First-principles data

According to r²SCAN, La2IrSn2 (C2/m) has a formation energy of -0.85 eV/atom.

At the r²SCAN level, monoclinic KC2Sb (P21/m) shows a formation energy of -0.24 eV/atom.

According to rev-vdW-DF2, NbMoS4 (P-6m2) has a formation energy of -1.03 eV/atom.

According to r²SCAN, Sc2AgZn (Pmma) has a formation energy of -0.34 eV/atom.

At the r2SCAN+rVV10 level, rhombohedral ScAl3(BO3)4 (R32) shows a formation energy of -3.08 eV/atom.

According to r²SCAN, monoclinic Cr3Rh4 (C2/m) has a formation energy of -0.06 eV/atom.

At the r²SCAN level, orthorhombic Sc2TaFe (Imm2) shows a formation energy of 0.09 eV/atom.

At the r²SCAN level, CaPtGeSi2 (I4mm) shows a formation energy of -0.64 eV/atom.

At the r²SCAN level, tetragonal V12Cr2FeRu (I4/mmm) shows a formation energy of -0.08 eV/atom.

According to r²SCAN, L21 MnCo2As has a formation energy of -0.19 eV/atom.

At the r²SCAN level, Sc2Nb7Ni (P4/mmm) shows a formation energy of -0.03 eV/atom.

At the r2SCAN+rVV10 level, monoclinic Zn4InP5 (Pm) (nonmagnetic calculation) shows a formation energy of -0.26 eV/atom.

According to MACE-MPA-0 (machine-learned potential), Zr3Sc3Ru2Pt4 (I4/mmm) has a formation energy of -0.95 eV/atom.

According to r²SCAN, monoclinic Pb2Te2O7 (Cm) has a formation energy of -1.13 eV/atom.

At the r²SCAN level, tetragonal LaOSe (I4/mmm) shows a formation energy of -2.74 eV/atom.

At the r²SCAN level, orthorhombic CsClF2 (Pnnm) shows a formation energy of -1.84 eV/atom.